First-principles data

β-Be$_{3}$N$_{2}$; DFT (LDA); unit cell volume: 65.85 Å³; number of formula units Z: 2
CdBe31Te32 (space group P-43m); DFT (r2SCAN); volume of the unit cell: 1475 Å³; number of atoms in the cell: 64
hexagonal Cd$_{5}$Sr (space group P6/mmm); optB86b-vdW; conventional cell volume: 150.9 Å³; number of formula units Z: 1
tetragonal Hg$_{2}$TeS (space group P$\bar{4}$m2); SOGGA11; unit-cell volume: 134.5 Å³; number of formula units Z: 1